First-principles data

formula; system; theory; calculated optical absorption edge minus bandgap [eV]; n(589 nm); birefringence at 589 nm
cubic spinel zinc indate; gap: HSE06, wavelength: 589, thickness: 500; an independent-particle absorption spectrum (r2SCAN, shifted to HSE06's gap); 0.47; 2.02; 0.000